Y2PtAuAl4 (Amm2) / r²SCAN / interband ε<sub>2</sub> averaged over 800–2500 nm: 21
Ru<sub>2</sub>Si (Pnma), (010)-oriented surface / r²SCAN / work function: 4.81 eV
V<sub>2</sub>RuRh<sub>9</sub> (P4/mmm) / r²SCAN / plasma frequency ω<sub>p</sub>: 4.42 eV / r.m.s. Fermi speed: 3.54 ×10⁵ m/s / ρ<sub>0λ</sub> product: 10.3 ×10⁻¹⁶ Ω m² / min. plasma freq.: 3.40 eV / maximum plasma frequency: 4.85 eV / product of bulk resistivity and mean free path (ρ<sub>0λ</sub>) along the optimal axis: 8.77 ×10⁻¹⁶ Ω m²
TaNiGe (P4/nmm) / r²SCAN / bare conduction-electron plasma energy E<sub>p</sub>: 2.94 eV / minimum unscreened plasma energy over polarizations: 2.79 eV / position of the lowest plasmon resonance: 20.04 eV / solar absorptivity of the opaque material: 46 % / T<sub>vis</sub> of a 10 nm film: 23 % / energy width ΔE of the hyperbolic window: 0.00 eV
NdFe4B4 (#86) / r²SCAN / V<sub>zz</sub>(Fe): -5.76 ×10²¹ V/m² / EFG asymmetry parameter η at the Fe site: 0.61 / V<sub>zz</sub>(B): 1.16 ×10²¹ V/m² / EFG asymmetry parameter η at the B site: 0.25 / absolute value of the nuclear quadrupole coupling constant of boron: 1.14 MHz / max. NQR freq. (B): 0.574 MHz
Ca<sub>4</sub>NF<sub>5</sub> (Immm) / HSE / computed band gap: 3.57 eV
YSbBr<sub>6</sub> (C2) / r²SCAN+rVV10 / heat of formation: -1.39 eV atom⁻¹
MgAu<sub>3</sub>Al (Pmmm) / r²SCAN / R at λ = 450 nm: 74 % / R at λ = 550 nm: 77 % / R at λ = 633 nm: 78 % / R at λ = 650 nm: 78 %
In3Se4 (R-3m) / LDA / density of electronic states g(E) within roughly 0.2 eV on either side of the Fermi level: 0.165 states/eV per atom
PdAsO4·H2O (C2/c) / r²SCAN / volume per atom: 10.8 Å^3/atom
K4CaU3O12 (Im-3m), electrons / r²SCAN with spin–orbit coupling (remark: The undoped crystal's own electrons and holes change the coefficient by 10 μV/K or more up to 10¹⁸ per cm³ at 900 K, and the second set's often at heavier doping and lower temperature too. Those values hang on the gap, and on giving electrons and holes the same relaxation time. r2SCAN usually makes a gap too narrow; The electrons are so heavy that they may hop rather than move in bands, which the calculation assumes) / thermopower at 300 K for a doping level of 1e+18 cm⁻³: -764 uV/K / thermopower at 300 K for a doping level of 1e+19 cm⁻³: -566 uV/K / thermopower at 300 K for a doping level of 1e+20 cm⁻³: -368 uV/K / thermopower at 300 K for a doping level of 1e+21 cm⁻³: -173 uV/K
Cs2Gd4Cu4S9 (C2/m) / HSE / computed minimum vertical gap between the valence and conduction bands: 1.75 eV
Cu<sub>2</sub>HgGeS<sub>2</sub>Te<sub>2</sub> (Fmm2) / HSE / volume per atom: 24.4 Å^3/atom
BaAg<sub>2</sub>MnS<sub>4</sub> (I222) / r²SCAN / average self-force constant of Ag: 59 N/m / average self-force constant of Ba: 61 N/m / average self-force constant of Mn: 170 N/m / average self-force constant of S: 88 N/m
RaCuTe<sub>2</sub>O<sub>7</sub> (Ama2) / r²SCAN+U / largest sphere-integrated spin magnetisation: 0.71 μ_B / E(best non-AM order) − E(best AM order): -12 meV per magnetic atom
Si(111) contacted by Hf<sub>3</sub>Si<sub>2</sub>, with Er segregated at the interface / r²SCAN with HSE06 band edges (remark: this method failed its lab check; 4f levels left out) / n-type barrier height: 0.40 eV / p-type barrier height: 0.72 eV
P4/mmm TiAl(110) contact to Pm-3m SrTiO<sub>3</sub>(100) / r²SCAN+rVV10 with HSE06 band edges (remark: this method failed a lab check: a barrier's change between two metals on one substrate) / n-type barrier height: 0.210 eV / p-type barrier height: 3.13 eV
B19 VPt (Pmma), -1.6% axial strain in the [010] direction / GGA-PBEsol / density of electronic states g(E) within roughly 0.2 eV on either side of the Fermi level: 0.953 states/eV per atom / Fermi-surface average of v<sub>F</sub>: 3.250 10⁵ m/s / E(ε) − E(0): 6.024 meV atom⁻¹ / longitudinal stress in uniaxial tension (+) or compression (−): -8.829 GPa
Zr<sub>2</sub>Al<sub>3</sub> (Fdd2) / r²SCAN / Zr 4d orbital occupancy per atom: 3.2 / centroid of the occupied Zr 4d PDOS (E<sub>F</sub> = 0): -1.48 eV / Al 3p orbital occupancy per atom: 2.2 / centroid of the occupied Al 3p PDOS (E<sub>F</sub> = 0): -2.78 eV
CoC4N6 (Pnnm) / r²SCAN / conduction-band effective mass: 2.60 m_e
V2O3 (P1) / r²SCAN+U / conduction-band effective mass: 20.00 m_e
MgVSiO<sub>5</sub> (P1) / r²SCAN+U / net magnetic moment μ: 0.00 Bohr magnetons per atom
Nb<sub>6</sub>GaSn (Pm-3), (221)-oriented surface / r²SCAN / surface energy σ: 1.99 J/m2
V<sub>2</sub>Pd<sub>5</sub>Pt<sub>5</sub> (C2/m) / r²SCAN / shear elastic modulus: 83.5 GPa / Young modulus: 222 GPa / Poisson ratio (ν): 0.33 / ρ: 15.1 g/cm³ / bulk modulus −V(∂P/∂V): 215 GPa / Ranganathan–Ostoja-Starzewski anisotropy index: 0.65